DFT results

crystal	space group	functional	result
Tl2CaCoF6	R-3m	r²SCAN+U shifted to the HSE06 gap	direct-transition absorption onset at α = 10 × 10⁴ cm⁻¹ 5.61 eV; direct absorption coefficient at 589 nm 0.00 per μm; ideal PCE at 0.5 μm absorber thickness (direct transitions only) 0.0 %
Rb2SnCl6	#225	r²SCAN+rVV10 shifted to the HSE06 gap	direct-transition absorption onset at α = 10 × 10⁴ cm⁻¹ 5.04 eV; direct absorption coefficient at 589 nm 0.00 per μm; ideal PCE at 0.5 μm absorber thickness (direct transitions only) 0.0 %
Rb2LiGdBr6	Fm-3m	r²SCAN+rVV10 shifted to the HSE06 gap	direct-transition absorption onset at α = 10 × 10⁴ cm⁻¹ 6.31 eV; direct absorption coefficient at 589 nm 0.00 per μm; ideal PCE at 0.5 μm absorber thickness (direct transitions only) 0.0 %
NiTiAsO6	#163	r²SCAN+U shifted to the HSE06 gap	direct-transition absorption onset at α = 10 × 10⁴ cm⁻¹ 0.81 eV; ideal PCE at 0.5 μm absorber thickness (direct transitions only) 23.3 %
PbCrPa2O8	#65	r²SCAN shifted to the HSE06 gap	direct-transition absorption onset at α = 10 × 10⁴ cm⁻¹ 0.82 eV; ideal PCE at 0.5 μm absorber thickness (direct transitions only) 22.2 %